Computed values

At the r²SCAN level, CoNiRh2 (space group P4/mmm) shows a Bader volume averaged over Co sites of 10.2 Å^3, a Bader volume averaged over Ni sites of 10.6 Å^3 and a Bader volume averaged over Rh sites of 14.8 Å^3.
At the r²SCAN level, LiNi2Si (space group Fm-3m) shows a Bader volume averaged over Li sites of 2.6 Å^3, a Bader volume averaged over Ni sites of 13.0 Å^3 and a Bader volume averaged over Si sites of 12.8 Å^3.
According to r2SCAN+rVV10, Cl6Fr2GaK (space group Fm-3m) has a Bader volume averaged over Fr sites of 42.5 Å^3, a Bader volume averaged over K sites of 19.2 Å^3, a Bader volume averaged over Ga sites of 8.9 Å^3 and a Bader volume averaged over Cl sites of 31.6 Å^3.
At the r2SCAN+rVV10 level, C4H11N9O8 (space group P-1) shows a Bader volume averaged over C sites of 5.8 Å^3, a Bader volume averaged over H sites of 1.8 Å^3, a Bader volume averaged over O sites of 17.2 Å^3 and a Bader volume averaged over N sites of 12.0 Å^3.
According to r²SCAN, C2PSnTi4 (space group P-6m2) has a Bader volume averaged over Ti sites of 9.3 Å^3, a Bader volume averaged over Sn sites of 26.2 Å^3, a Bader volume averaged over C sites of 13.8 Å^3 and a Bader volume averaged over P sites of 19.3 Å^3.
At the r²SCAN level, LiN2Pa (space group I41/amd) shows a Bader volume averaged over Li sites of 3.6 Å^3, a Bader volume averaged over Pa sites of 17.0 Å^3 and a Bader volume averaged over N sites of 17.6 Å^3.
At the r2SCAN+rVV10 level, C16H10N4O4 (space group P-1) shows a Bader volume averaged over C sites of 9.0 Å^3, a Bader volume averaged over H sites of 6.2 Å^3, a Bader volume averaged over O sites of 15.6 Å^3 and a Bader volume averaged over N sites of 19.2 Å^3.
At the r2SCAN+rVV10 level, Cu2C4N2H4SI2 (space group P-1) shows a Bader volume averaged over Cu sites of 13.9 Å^3, a Bader volume averaged over C sites of 9.3 Å^3, a Bader volume averaged over N sites of 12.9 Å^3, a Bader volume averaged over H sites of 5.1 Å^3, a Bader volume averaged over S sites of 24.0 Å^3 and a Bader volume averaged over I sites of 43.7 Å^3.
At the r²SCAN level, Co3FeS4 (space group P-43m) shows a Bader volume averaged over Co sites of 12.4 Å^3, a Bader volume averaged over Fe sites of 10.2 Å^3 and a Bader volume averaged over S sites of 24.5 Å^3.
At the r²SCAN level, Ga5In4Zn (space group C2) shows a Bader volume averaged over Zn sites of 16.4 Å^3, a Bader volume averaged over In sites of 23.7 Å^3 and a Bader volume averaged over Ga sites of 20.1 Å^3.
At the r²SCAN level, Ni2Rh3Y (space group P6/mmm) shows a Bader volume averaged over Y sites of 14.7 Å^3, a Bader volume averaged over Ni sites of 12.3 Å^3 and a Bader volume averaged over Rh sites of 17.5 Å^3.
At the r²SCAN level, Mg2Pt9Y (space group P4/mmm) shows a Bader volume averaged over Y sites of 11.9 Å^3, a Bader volume averaged over Mg sites of 5.0 Å^3 and a Bader volume averaged over Pt sites of 18.7 Å^3.
According to r²SCAN, Fe15GaGe4 (space group P4/mmm) has a Bader volume averaged over Fe sites of 11.4 Å^3, a Bader volume averaged over Ga sites of 13.1 Å^3 and a Bader volume averaged over Ge sites of 15.0 Å^3.
According to r²SCAN, AuLa2Mg4Pt (space group Amm2) has a Bader volume averaged over La sites of 26.6 Å^3, a Bader volume averaged over Mg sites of 12.8 Å^3, a Bader volume averaged over Pt sites of 44.8 Å^3 and a Bader volume averaged over Au sites of 43.5 Å^3.
According to r²SCAN, AgBaCa2 (space group Immm) has a Bader volume averaged over Ba sites of 36.7 Å^3, a Bader volume averaged over Ca sites of 33.2 Å^3 and a Bader volume averaged over Ag sites of 51.2 Å^3.
According to r²SCAN, AlCuSr2 (space group Amm2) has a Bader volume averaged over Sr sites of 24.6 Å^3, a Bader volume averaged over Cu sites of 39.2 Å^3 and a Bader volume averaged over Al sites of 35.6 Å^3.
According to r2SCAN+rVV10, Mg2Ga2SeS4 (space group P-3m1) has a Bader volume averaged over Mg sites of 5.6 Å^3, a Bader volume averaged over Ga sites of 12.9 Å^3, a Bader volume averaged over Se sites of 32.2 Å^3 and a Bader volume averaged over S sites of 29.0 Å^3.
According to r²SCAN, delta-Lu6O12U has a Bader volume averaged over Lu sites of 12.0 Å^3, a Bader volume averaged over U sites of 14.3 Å^3 and a Bader volume averaged over O sites of 14.0 Å^3.
According to r2SCAN+rVV10, AcNaS4Sr2 (space group P2/m) has a Bader volume averaged over Na sites of 9.9 Å^3, a Bader volume averaged over Sr sites of 18.8 Å^3, a Bader volume averaged over Ac sites of 24.7 Å^3 and a Bader volume averaged over S sites of 36.2 Å^3.
According to r2SCAN+rVV10, Ba3S5V (space group Pnma) has a Bader volume averaged over Ba sites of 26.6 Å^3, a Bader volume averaged over V sites of 9.8 Å^3 and a Bader volume averaged over S sites of 31.4 Å^3.
At the r²SCAN level, Ni4Pd8Y (space group I4/mmm) shows a Bader volume averaged over Y sites of 14.4 Å^3, a Bader volume averaged over Ni sites of 11.2 Å^3 and a Bader volume averaged over Pd sites of 16.4 Å^3.
According to r²SCAN, FeMnSi4 (space group P4/mmm) has a Bader volume averaged over Mn sites of 10.6 Å^3, a Bader volume averaged over Fe sites of 11.4 Å^3 and a Bader volume averaged over Si sites of 13.3 Å^3.
At the r²SCAN level, MnRhTi4 (space group P4/mmm) shows a Bader volume averaged over Ti sites of 12.6 Å^3, a Bader volume averaged over Mn sites of 18.2 Å^3 and a Bader volume averaged over Rh sites of 21.4 Å^3.
At the r2SCAN+rVV10 level, La4PSe2Sn (space group P2/m) shows a Bader volume averaged over La sites of 23.8 Å^3, a Bader volume averaged over Sn sites of 41.1 Å^3, a Bader volume averaged over P sites of 34.3 Å^3 and a Bader volume averaged over Se sites of 34.8 Å^3.